Computed values

Within DFT-r2SCAN, Au6Ga2Al [C2/m] is found to have a unscreened plasma energy of free electrons of 6.73 eV, a least unscreened plasma energy over polarisations of 6.19 eV, a plasmonic quality −ε1/ε2 at 633 nm of 1.1, a sunlight absorbed by an opaque piece of 24 %, a daylight through a 10 nm film of 23 % and a width of hyperbolic range of 0.00 eV. Within DFT-r2SCAN, Ag4Au2Bi3 [C2/m] is found to have a unscreened plasma energy of free electrons of 4.93 eV, a least unscreened plasma energy over polarisations of 4.42 eV, a lowest plasmon of 10.55 eV, a plasmonic quality −ε1/ε2 at 633 nm of 0.48, a sunlight absorbed by an opaque piece of 31 % and a daylight through a 10 nm film of 18 %. Within DFT-r2SCAN, Fe5Co2 [I4/mmm] is found to have a unscreened plasma energy of free electrons of 6.24 eV, a least unscreened plasma energy over polarisations of 6.14 eV, a lowest plasmon of 7.04 eV, a plasmonic quality −ε1/ε2 at 633 nm of 0.22, a sunlight absorbed by an opaque piece of 37 % and a daylight through a 10 nm film of 25 %. Within DFT-r2SCAN, Ca2AuAl3 [P6_3/mmc] is found to have a unscreened plasma energy of free electrons of 2.88 eV, a least unscreened plasma energy over polarisations of 2.69 eV, a lowest plasmon of 12.76 eV, a plasmonic quality −ε1/ε2 at 633 nm of 0.10, a sunlight absorbed by an opaque piece of 39 % and a daylight through a 10 nm film of 22 %. MoIr5 [P-62m] was studied in DFT-r2SCAN, where its unscreened plasma energy of free electrons equals 5.44 eV, its least unscreened plasma energy over polarisations equals 4.56 eV, its lowest plasmon equals 12.15 eV, its plasmonic quality −ε1/ε2 at 633 nm equals 0.14, its sunlight absorbed by an opaque piece equals 30 % and its daylight through a 10 nm film equals 9 %. LaCu2Si2 [I4/mmm] was studied in DFT-r2SCAN, where its unscreened plasma energy of free electrons equals 5.02 eV, its lowest plasmon equals 14.90 eV, its sunlight absorbed by an opaque piece equals 47 %, its daylight through a 10 nm film equals 27 %, its width of hyperbolic range equals 0.00 eV and its mean interband ε2 from 800 to 2500 nm equals 17. CsTl6Bi2 [P4/mmm] was studied in r²SCAN+rVV10, where its unscreened plasma energy of free electrons equals 3.87 eV, its least unscreened plasma energy over polarisations equals 3.81 eV, its lowest plasmon equals 9.47 eV, its plasmonic quality −ε1/ε2 at 633 nm equals 0.17, its sunlight absorbed by an opaque piece equals 38 % and its daylight through a 10 nm film equals 20 %. Within DFT-r2SCAN, SrAu4 [C2/m] is found to have a unscreened plasma energy of free electrons of 5.43 eV, a least unscreened plasma energy over polarisations of 4.97 eV, a lowest plasmon of 8.89 eV, a plasmonic quality −ε1/ε2 at 633 nm of 0.52, a sunlight absorbed by an opaque piece of 39 % and a daylight through a 10 nm film of 37 %. Within r²SCAN+rVV10, CaLa4Te5 [I4/mmm] is found to have a unscreened plasma energy of free electrons of 3.95 eV, a least unscreened plasma energy over polarisations of 2.80 eV, a lowest plasmon of 10.40 eV, a sunlight absorbed by an opaque piece of 57 %, a daylight through a 10 nm film of 75 % and a width of hyperbolic range of 0.00 eV. Within DFT-r2SCAN, YMg3Pd2 [P6/mmm] is found to have a unscreened plasma energy of free electrons of 5.17 eV, a least unscreened plasma energy over polarisations of 4.53 eV, a lowest plasmon of 7.53 eV, a plasmonic quality −ε1/ε2 at 633 nm of 1.4, a sunlight absorbed by an opaque piece of 32 % and a daylight through a 10 nm film of 49 %. B1 ThSe was studied in r²SCAN+rVV10, where its unscreened plasma energy of free electrons equals 5.47 eV, its lowest plasmon equals 2.71 eV, its width of clear window above plasmon equals 0.00 eV, its plasmonic quality −ε1/ε2 at 633 nm equals 1.8, its sunlight absorbed by an opaque piece equals 31 % and its daylight through a 10 nm film equals 61 %. Ni5Ru [Cmmm] was studied in DFT-r2SCAN, where its unscreened plasma energy of free electrons equals 5.14 eV, its least unscreened plasma energy over polarisations equals 4.84 eV, its plasmonic quality −ε1/ε2 at 633 nm equals 0.47, its sunlight absorbed by an opaque piece equals 29 %, its daylight through a 10 nm film equals 15 % and its width of hyperbolic range equals 0.00 eV. Within DFT-r2SCAN, Hf2VMn3 [R-3m] is found to have a unscreened plasma energy of free electrons of 2.65 eV, a least unscreened plasma energy over polarisations of 2.57 eV, a lowest plasmon of 18.56 eV, a sunlight absorbed by an opaque piece of 43 %, a daylight through a 10 nm film of 18 % and a width of hyperbolic range of 0.00 eV. Ba2Pd4ZnIn3 [P-4m2] was studied in DFT-r2SCAN, where its unscreened plasma energy of free electrons equals 4.36 eV, its least unscreened plasma energy over polarisations equals 3.32 eV, its lowest plasmon equals 10.10 eV, its plasmonic quality −ε1/ε2 at 633 nm equals 0.94, its sunlight absorbed by an opaque piece equals 35 % and its daylight through a 10 nm film equals 43 %. Within DFT-r2SCAN, GaNbS2 [P-6m2] is found to have a unscreened plasma energy of free electrons of 2.94 eV, a least unscreened plasma energy over polarisations of 2.71 eV, a lowest plasmon of 20.10 eV, a sunlight absorbed by an opaque piece of 54 %, a daylight through a 10 nm film of 39 % and a width of hyperbolic range of 0.00 eV. Within DFT-r2SCAN, YPtGe2 [Immm] is found to have a unscreened plasma energy of free electrons of 3.47 eV, a least unscreened plasma energy over polarisations of 2.47 eV, a lowest plasmon of 16.96 eV, a sunlight absorbed by an opaque piece of 49 %, a daylight through a 10 nm film of 24 % and a width of hyperbolic range of 0.00 eV.